{"formula": "Ca₂MgNi₄As₃", "sg": "P-4m2, tetragonal", "xc": "r²SCAN", "interband ε2 (3 eV)": 6.8, "interband ε2 (5 eV)": 6.7}
{"formula": "Ba₂Mg₇", "sg": "R-3m, rhombohedral", "xc": "r²SCAN", "mean Bader charge (Ba) [e]": 1.00, "mean Bader charge (Mg) [e]": -0.29}
{"formula": "LaWN3", "sg": "R3c", "xc": "HSE06 + spin-orbit coupling", "undoped Seebeck coefficient (a, 900 K) [μV/K]": -165, "undoped Seebeck coefficient (c, 900 K) [μV/K]": -269}
{"formula": "Ti₂MoCu", "sg": "P4/mmm, tetragonal", "xc": "PET-MAD-S 1.6 (machine-learned potential)", "elastic constant C44 [GPa]": 56.70, "Poisson's ratio (Hill average)": 0.315, "longitudinal speed of sound in a polycrystal [km/s]": 5.523, "transverse speed of sound in a polycrystal [km/s]": 2.871, "elastic Debye temperature [K]": 387.6}
{"formula": "Ba₂MgAsP", "sg": "Cmc2₁, orthorhombic", "xc": "r²SCAN+rVV10 and r²SCAN", "remark": "signs depend on the cell's orientation", "piezoelectric strain coefficient (d15) [pC/N]": -2.4, "piezoelectric strain coefficient (d24) [pC/N]": -15.3, "piezoelectric strain coefficient (d31) [pC/N]": -1.5, "piezoelectric strain coefficient (d32) [pC/N]": -13.1, "piezoelectric strain coefficient (d33) [pC/N]": 15.8}
{"formula": "L21 Rh₂MnGe", "xc": "r²SCAN", "elastic constant (C11) [GPa]": 255, "elastic constant (C12) [GPa]": 185, "elastic constant (C44) [GPa]": 99.6}
{"formula": "Pt₂PTe₂", "sg": "P6₃/mmc, hexagonal", "xc": "r²SCAN+rVV10", "resistivity times mean free path along worst axis [×10⁻¹⁶ Ω m²]": 16.1}
{"formula": "CsCl-type LaAg", "xc": "r²SCAN", "states at the Fermi level [per eV per atom]": 0.75}
{"formula": "NaIrSe₂", "sg": "Fd-3m, cubic", "xc": "self-consistent phonons (a learned potential corrected by r²SCAN+rVV10, on DFT's structure as the potential relaxed it when warm)", "vibrational free energy at 300 K by SCPH in a potential corrected to r2SCAN [meV per atom]": -21.0, "volume at 300 K by SCPH in a potential corrected to r2SCAN [Å³ per atom]": 19.93, "anharmonicity σ at 300 K by SCPH in a potential corrected to r2SCAN+rVV10": 0.21}
{"formula": "Fm-3m NiO(100) on Fd-3m ZnGa2O4(100)", "xc": "r²SCAN+rVV10", "work of separation [J/m²]": 1.36, "shortest distance across [Å]": 1.92, "interface dipole [eV]": -0.828}
{"formula": "Ag₂SiS₃", "sg": "P2₁/c, monoclinic", "xc": "r²SCAN+rVV10", "formation energy [eV per atom]": -0.46}
{"formula": "HfSnS₄", "sg": "P2/m, monoclinic", "xc": "r²SCAN+rVV10", "layer electron affinity [eV]": 6.23, "layer thickness between outermost nuclei [Å]": 2.91, "layer strain when freed [%]": 0.0, "layer spacing in the crystal [Å]": 5.93, "shortest contact between layers [Å]": 3.67}
{"formula": "amorphous InGaZnO (atomic ratio In:Ga:Zn:O = 14.3:14.3:14.3:57.1)", "case": "Se incorporated on the Ga site (SeGa), mean over sites", "xc": "HSE", "remark": "this method failed its lab check; a learned potential made the glass", "transition level above valence band (+3/+2) [eV]": 1.38, "transition level below conduction band (+3/+2) [eV]": 1.31, "transition level above valence band (+2/+1) [eV]": 0.62, "transition level below conduction band (+2/+1) [eV]": 2.07, "transition level above valence band (+3/+1) [eV]": 1.00, "transition level below conduction band (+3/+1) [eV]": 1.69}
{"formula": "CrCm₂SbO₇", "sg": "Imma, orthorhombic", "xc": "r²SCAN+U", "volume [Å³ per atom]": 12.7}
{"formula": "VRhAs", "sg": "Pnma", "case": "at 300 K", "xc": "r²SCAN", "median free path (heat carriers) [nm]": 35, "median speed (heat carriers) [km/s]": 2.9, "median lifetime (heat carriers) [ps]": 11}
{"formula": "InAl₂NP₂", "sg": "Imm2, orthorhombic", "case": "(100) surface, 9.4 Å film", "xc": "HSE", "surface electron affinity [eV]": 3.84}